Computed values

With r2SCAN+rVV10, we obtain for ordered MgTe₀.₅Se₀.₅ [I4̄2d, No. 122] a thermal pressure at 300 K (a) of 0.72 MPa/K, a thermal pressure at 300 K (b) of 0.72 MPa/K and a thermal pressure at 300 K (c) of 0.73 MPa/K.

Calculations on AlB2-type MnB2 [P6/mmm] with r2SCAN meta-GGA yield a thermal pressure at 300 K (a) of 4.3 MPa/K, a thermal pressure at 300 K (b) of 4.3 MPa/K and a thermal pressure at 300 K (c) of 4.4 MPa/K.